DFT results

formula & space group & functional & ab-plane effective electron mass [mₑ] & electron effective mass along the c axis [mₑ] \\
\hline
K₄TlCl₅ (potassium thallium chloride) & I4/m & r2SCAN+rVV10 & 46 & 0.23 \\
SrPb₃Se₄ (strontium lead selenide) & I4/mmm & r2SCAN+rVV10 & 0.13 & 0.57 \\